DFT results

r²SCAN+U+rVV10 gives C4H8CoO7 [P-1] an in-plane effective electron mass m*<sub>e</sub>,∥ of 3.5 m₀, an electron DOS mass m<sub>de</sub> of 4.3 m₀, a CB effective density of states at room temperature of 2.2e+20 per cm³, an energy difference from the first conduction band to the next with the same spin of 0.32 eV, an energy separation to the opposite-spin conduction band minimum of 0.09 eV and a hole mass of 32 m₀.
r²SCAN+rVV10 gives ClCr<sub>2</sub>IS<sub>2</sub> [#25] an in-plane effective electron mass m*<sub>e</sub>,∥ of 0.44 m₀, an electron DOS mass m<sub>de</sub> of 3.2 m₀, a CB effective density of states at room temperature of 1.4e+20 per cm³, an energy difference from the first conduction band to the next with the same spin of 0.02 eV, an energy separation to the opposite-spin conduction band minimum of 1.04 eV and a hole mass of 1.2 m₀.
r²SCAN+rVV10 predicts that Br<sub>8</sub>I<sub>2</sub>KU [#2] has an in-plane effective electron mass m*<sub>e</sub>,∥ of 3.1 m₀, an electron DOS mass m<sub>de</sub> of 5.1 m₀, a CB effective density of states at room temperature of 2.9e+20 per cm³, an energy difference from the first conduction band to the next with the same spin of 0.04 eV, an energy separation to the opposite-spin conduction band minimum of 0.35 eV and a hole mass of 9.5 m₀.
r²SCAN+rVV10 gives C<sub>4</sub>H<sub>2</sub>N<sub>5</sub>NaO [#14] an in-plane effective electron mass m*<sub>e</sub>,∥ of 6.4 m₀, an electron DOS mass m<sub>de</sub> of 8.3 m₀, a CB effective density of states at room temperature of 6e+20 per cm³, an energy separation to the next conduction band of 0.00 eV, a hole mass of 44 m₀ and an in-plane hole effective mass of 32 m₀.
r²SCAN+U+rVV10 gives C6H24Ba2N2NiO24 [P-1] an in-plane effective electron mass m*<sub>e</sub>,∥ of 30 m₀, an electron DOS mass m<sub>de</sub> of 13 m₀, a CB effective density of states at room temperature of 1.2e+21 per cm³, an energy difference from the first conduction band to the next with the same spin of 0.10 eV, an energy separation to the opposite-spin conduction band minimum of 0.00 eV and a hole mass of 15 m₀.
r²SCAN+rVV10 gives CuTe2Cl [P21/c] an in-plane effective electron mass m*<sub>e</sub>,∥ of 0.97 m₀, an electron DOS mass m<sub>de</sub> of 0.73 m₀, a CB effective density of states at room temperature of 1.6e+19 per cm³, an energy separation to the next conduction band of 0.34 eV, a hole mass of 1.4 m₀ and an in-plane hole effective mass of 1.5 m₀.
r²SCAN+rVV10 predicts that NbS<sub>4</sub>V [#6] has an in-plane effective electron mass m*<sub>e</sub>,∥ of 3.4 m₀, an electron DOS mass m<sub>de</sub> of 6.7 m₀, a CB effective density of states at room temperature of 4.4e+20 per cm³, an energy difference from the first conduction band to the next with the same spin of 0.10 eV, a hole mass of 3.0 m₀ and an in-plane hole effective mass of 3.9 m₀.
r²SCAN+rVV10 predicts that Tl3TeCl7 [Cm] has an in-plane effective electron mass m*<sub>e</sub>,∥ of 0.37 m₀, an electron DOS mass m<sub>de</sub> of 0.72 m₀, a CB effective density of states at room temperature of 1.5e+19 per cm³, an energy separation to the next conduction band of 0.59 eV, a hole mass of 1.4 m₀ and an in-plane hole effective mass of 1.0 m₀.
r²SCAN+rVV10 gives YSbI6 [C2] an in-plane effective electron mass m*<sub>e</sub>,∥ of 1.8 m₀, an electron DOS mass m<sub>de</sub> of 2.4 m₀, a CB effective density of states at room temperature of 9.3e+19 per cm³, an energy separation to the next conduction band of 0.17 eV, a hole mass of 1.2 m₀ and an in-plane hole effective mass of 1.2 m₀.
r²SCAN+rVV10 predicts that F<sub>5</sub>SbSn [#57] has an in-plane effective electron mass m*<sub>e</sub>,∥ of 1.5 m₀, an electron DOS mass m<sub>de</sub> of 1.5 m₀, a CB effective density of states at room temperature of 4.4e+19 per cm³, an energy separation to the next conduction band of 0.31 eV, a hole mass of 3.8 m₀ and an in-plane hole effective mass of 3.2 m₀.
r²SCAN+rVV10 predicts that C<sub>4</sub>H<sub>5</sub>CdN<sub>3</sub>O<sub>6</sub> [#14] has an in-plane effective electron mass m*<sub>e</sub>,∥ of 33 m₀, an electron DOS mass m<sub>de</sub> of 11 m₀, a CB effective density of states at room temperature of 8.9e+20 per cm³, an energy separation to the next conduction band of 0.00 eV, a hole mass of 14 m₀ and an in-plane hole effective mass of 13 m₀.
r²SCAN+rVV10 gives C6H16Ag2Cl4N2 [P21/c] an in-plane effective electron mass m*<sub>e</sub>,∥ of 0.80 m₀, an electron DOS mass m<sub>de</sub> of 0.89 m₀, a CB effective density of states at room temperature of 2.1e+19 per cm³, an energy separation to the next conduction band of 0.65 eV, a hole mass of 4.7 m₀ and an in-plane hole effective mass of 3.2 m₀.
r²SCAN+rVV10 predicts that (NH4)2SnP4O13 [P-1] has an in-plane effective electron mass m*<sub>e</sub>,∥ of 0.71 m₀, an electron DOS mass m<sub>de</sub> of 0.80 m₀, a CB effective density of states at room temperature of 1.8e+19 per cm³, an energy separation to the next conduction band of 0.09 eV, a hole mass of 43 m₀ and an in-plane hole effective mass of 30 m₀.
r²SCAN+U+rVV10 predicts that Br<sub>8</sub>CrMg<sub>3</sub> [#12] has an in-plane effective electron mass m*<sub>e</sub>,∥ of 3.5 m₀, an electron DOS mass m<sub>de</sub> of 3.6 m₀, a CB effective density of states at room temperature of 1.7e+20 per cm³, an energy difference from the first conduction band to the next with the same spin of 2.18 eV, a DOS effective mass m*<sub>DOS</sub> (holes) of 15 m₀ and a 300 K effective density of valence-band states N<sub>V</sub> of 1.4e+21 per cm³.
r²SCAN+rVV10 predicts that Na<sub>2</sub>H<sub>2</sub>P<sub>2</sub>O<sub>6</sub>·6H<sub>2</sub>O [#15] has an in-plane effective electron mass m*<sub>e</sub>,∥ of 0.74 m₀, an electron DOS mass m<sub>de</sub> of 0.83 m₀, a CB effective density of states at room temperature of 1.9e+19 per cm³, an energy separation to the next conduction band of 0.48 eV, a hole mass of 4.7 m₀ and an in-plane hole effective mass of 16 m₀.
r²SCAN+rVV10 predicts that AgBrF<sub>3</sub> [#1] has an in-plane effective electron mass m*<sub>e</sub>,∥ of 1.6 m₀, an electron DOS mass m<sub>de</sub> of 8.4 m₀, a CB effective density of states at room temperature of 6.1e+20 per cm³, an energy difference from the first conduction band to the next with the same spin of 2.59 eV, an energy separation to the opposite-spin conduction band minimum of 0.00 eV and a hole mass of 2.0 m₀.